When VMn3Te8 (R-3m) is calculated with rVV10, the DOS near E$_F$ (about ±0.4 eV) is 0.570 states/eV per atom, the spin polarization P close to the Fermi level is 31.07 %, the Hill shear modulus is 13.09 GPa, the E$_{Hill}$ is 34.62 GPa, the elastic modulus C$_{11}$ is 64.93 GPa and the elastic modulus C$_{12}$ is 19.78 GPa. When (NH$_4$)$_2$InF$_5$ (C2/c) is calculated with r2SCAN+rVV10, the absolute value of eQV_zz/h at the indium nucleus is 145 MHz and the highest ν$_{NQR}$(In) is 24.1 MHz. When CsLaCdS$_3$ (Cmcm) is calculated with r2SCAN+rVV10, the calculated band gap is 3.07 eV. When TaCr$_2$C$_2$P (P6$_3$/mmc) (j: 0.35, double counting: fixed, bands: r2scan, kelvin: 600) is calculated with r2SCAN+DMFT at 600 K with J = 0.35 eV and a fixed double counting, paramagnetic, the paramagnetic DMFT band gap is 0.0 eV, the DMFT mass renormalization is 1.38, the electronic specific heat coefficient γ per formula unit from dynamical mean-field theory is 14.5 mJ/(mol K²), the largest long-lived local moment along one axis in paramagnetic DMFT is 0.36 μB and the largest equal-time local moment along one axis in DMFT is 1.80 μB. We ran DFT (r2SCAN) on Zr$_5$SnN$_8$ (F$\bar{4}$3m) and found that its effective mass of electrons is 0.53 m₀. When molybdenum oxytrifluoride (Cm) (T/K = 300) is calculated with r2SCAN+U+rVV10, the median speed of heat-carrying phonons along the highest-κ direction is 2.6 km s⁻¹ and the median phonon lifetime (heat-carrying modes, κ$_{max}$ direction) is 2.8 ps. When YWN$_3$ (P2$_1$/m) is calculated with DD-RSH-CAM, the calculated minimum direct energy gap is 2.675 eV. We ran hybrid DFT (HSE06) on a tin–barium defect pair (Sn$_{Hf}$–Ba$_{Hf}$) in monoclinic hafnium oxide (P2$_1$/c) (remark: the host may rearrange around Ba_Hf–Sn_Hf(+1); a lower state of Ba_Hf–Sn_Hf(+1) may be missing; the host may rearrange around Ba_Hf(+1); a lower state of Ba_Hf(+1) may be missing) and found that its E$_{bind}$ ((Ba$_{Hf}$–Sn$_{Hf}$)$^{+}$ from Ba$_{Hf}^{+}$ + Sn$_{Hf}^{0}$, > 0 is attractive) is 0.60 eV. We ran hybrid DFT (HSE06) on BaCdBiH (P3m1) (constrained to the BaMgBiH lattice) and found that its calculated band gap is 0.95 eV. We ran DFT (r2SCAN) on Ba$_2$Pd$_2$Au$_{15}$ (R$\bar{3}$m) and found that its number of electrons in occupied 5p states per Ba atom is 6.0, its occupied Ba 5p band centre relative to E$_F$ is -13.51 eV, its number of electrons in occupied 4d states per Pd atom is 9.6, its occupied Pd 4d band centre relative to E$_F$ is -1.77 eV, its number of electrons in occupied 5d states per Au atom is 9.8 and its occupied Au 5d band centre relative to E$_F$ is -4.35 eV. We ran DFT (r2SCAN) on MnAgAu (I4mm) (remark: metallic, and in good metals electrons carry most of the heat) and found that its K/G is 4.01, its longitudinal elastic wave velocity (v$_l$) is 3.56 km s⁻¹, its shear wave velocity is 1.54 km s⁻¹, its v$_m$ is 1.74 km s⁻¹, its θ$_D$ is 202 K and its minimum lattice thermal conductivity κ$_{min}$ is 0.56 W/(m K). When CsBr$_2$ (110) (I4/mmm) (slab thickness = 13.8 Å) is calculated with MS1, the surface ionization potential is 5.78 eV. When Mg$_4$PdAu$_5$ (C2/m) is calculated with DFT (r2SCAN), the imaginary part of the dielectric constant due to interband transitions at 3 eV is 5.7 and the imaginary part of the dielectric constant due to interband transitions at 5 eV is 3.8. When MgHfN$_2$ (Pnma) is calculated with r2SCAN shifted to the HSE06 gap, the calculated excess of the optical onset over the energy gap is 0.55 eV, the direct absorption edge (α = 10 μm⁻¹) is 3.78 eV, the 589 nm absorption coefficient due to k-conserving transitions is 0.00 per μm and the ideal solar cell efficiency η (thickness L = 0.5 μm, direct absorption) is 3.6 %. When La$_2$Ag$_3$ZnAl$_4$ (P$\bar{4}$m2) is calculated with DFT (r2SCAN), the CIE L* is 78, the CIELAB a* (+ red, − green) is -1, the CIELAB b* is 2 and the metric chroma C*$_{ab}$ is 2. When HfCuAl2 (P4/mmm) is calculated with DFT (r2SCAN), the cell volume per atom is 15.8 A^3/atom.